DFT results

SnTa₆Sb in Pm-3 by DFT (LDA) => volume 17.6 Å³ per atom